Pd₄Au₃Al (space group I4/mmm) by r²SCAN → shear modulus 43.6 GPa, Young's modulus 120 GPa, Poisson ratio 0.38, density 13.8 g/cm³, hydrostatic bulk modulus 169 GPa, universal anisotropy index 2.2
Bi₂Te₂S (space group P2₁/m) by HSE06 + spin-orbit coupling → undoped Seebeck coefficient (third, 300 K) -34 μV/K, undoped Seebeck coefficient (third, 600 K) -9 μV/K, undoped Seebeck coefficient (third, 900 K) 27 μV/K
Sc₄Pt₃Zn (space group R3̄m) by r²SCAN → electrons per atom (filled shells, Sc 3d) 1.9, band centre from the Fermi level (filled shells, Sc 3d) -2.71 eV, electrons per atom (filled shells, Pt 5d) 9.0, band centre from the Fermi level (filled shells, Pt 5d) -3.84 eV, electrons per atom (filled shells, Zn 3d) 9.9, band centre from the Fermi level (filled shells, Zn 3d) -7.53 eV
SrTiN2, (100) film, about 10 Å thick, with Ge for the outermost Ti by mTASK → electron affinity 1.99 eV
Y₃Ga₉Al₂ (space group Immm) by r²SCAN → colour CIELAB (L*) 85, colour CIELAB (a*) 1, colour CIELAB (b*) 1, colour CIELAB (C*) 1
Ho (101̄1)/ScAuSn (110) interface by r2SCAN+rVV10 (remark: this method failed a lab check: work of separation) → work of separation 2.58 J/m²
Zr₄C₂SbTe (space group P6̄m2) by r²SCAN → formation energy -0.97 eV per atom
Ce₇Y₂Pt₂Pa₂O₂₄ (space group Immm) by HSE06 → computed band gap 2.24 eV
perovskite CaPbO₃ by r²SCAN → electron mass (along a) 0.45 m_e, electron mass (along b) 0.47 m_e, electron mass (along c) 0.57 m_e
LaRhSi2 (space group Cmcm), +1% uniaxial strain along [010] by PBEsol → density of states within about 0.2 eV of the Fermi level 0.546 states/eV per atom, energy relative to the unstrained cell 0.898 meV/atom, uniaxial stress, positive in tension 1.464 GPa
SrPt₂Al₂ (space group I4/mmm) by r²SCAN (remark: metallic, and in good metals electrons carry most of the heat) → bulk over shear modulus 2.81, longitudinal sound speed 4.00 km/s, transverse sound speed 1.97 km/s, mean sound speed 2.21 km/s, Debye temperature 243 K, minimum lattice thermal conductivity 0.60 W/(m K)
Ba₃Ag₂Zn₄ (space group C2/m) by r²SCAN → colour CIELAB (L*) 85, colour CIELAB (a*) 0.00, colour CIELAB (b*) 7, colour CIELAB (C*) 7